Computed values

Rb2MnBr2Cl2 [Immm] by r²SCAN+U+rVV10 -> net spin moment 0.00 Bohr magnetons per atom
NbCu3BaO5 [P2221, no. 17] by r2SCAN -> net spin moment 0.00 Bohr magnetons per atom
Ti2CoCu [P4/mmm] by PBEsol+SOC -> net spin moment 0.12 Bohr magnetons per atom
NiBa3O4 [R-3c, no. 167], -2.4% [11-20] uniaxial strain by r2SCAN -> net spin moment 0.25 Bohr magnetons per atom
AlNi6Te2 [I4mm, no. 107] by r2SCAN -> net spin moment 0.00 Bohr magnetons per atom
RbInS2 [C2/c] by r²SCAN+rVV10 -> net spin moment 0.00 Bohr magnetons per atom
In3Pd2Ti2Sc [Amm2, no. 38] by r2SCAN -> net spin moment 0.00 Bohr magnetons per atom
NbZr3C4 [Cmmm, no. 65] by r2SCAN -> net spin moment 0.00 Bohr magnetons per atom
olivine-type Mg2SiS4 [Pnma, no. 62] by r2SCAN -> net spin moment 0.00 Bohr magnetons per atom
PuRb2HCl6 [P-1, no. 2] by r²SCAN+rVV10 -> net spin moment 0.50 Bohr magnetons per atom
2H delafossite cuprous chromite, -0.75% biaxial strain parallel to (0001) by HSE06 -> net spin moment 0.75 Bohr magnetons per atom
ZrInHgI6 [P312, no. 149] by r²SCAN+rVV10 -> net spin moment 0.00 Bohr magnetons per atom
PbNa5O4 [Pmmn, no. 59] by r2SCAN -> net spin moment 0.00 Bohr magnetons per atom
LiGdMg2 [I4/mmm, no. 139] by r2SCAN -> net spin moment 0.00 Bohr magnetons per atom
RuPtCa2O6 [C2/m, no. 12] by r2SCAN -> net spin moment 0.00 Bohr magnetons per atom
MnPtCaSi2 [I-4m2, no. 119] by r2SCAN -> net spin moment 0.69 Bohr magnetons per atom
Ga5CoCe [P4/mmm, no. 123] by r2SCAN -> net spin moment 0.00 Bohr magnetons per atom
Sc2FeC2 [C2/m] by MGGAC -> net spin moment 0.50 Bohr magnetons per atom
titanium monofluoride [R-3m, no. 166] by r²SCAN+U+rVV10 -> net spin moment 0.00 Bohr magnetons per atom
GaCuKF6 [C2, no. 5] by HSE06 -> net spin moment 0.11 Bohr magnetons per atom
Al4Ga2O9 [P3c1, no. 158] by r2SCAN -> net spin moment 0.00 Bohr magnetons per atom
1T-iron(II) iodide by HSE06 (remark: in its own antiferromagnetic order) -> net spin moment 0.00 Bohr magnetons per atom
CoSmSi [P4/nmm, no. 129], at 3 GPa by PBEsol+SOC -> net spin moment 1.97 Bohr magnetons per atom
La2BN3 [P21/c, no. 14] by r2SCAN -> net spin moment 0.00 Bohr magnetons per atom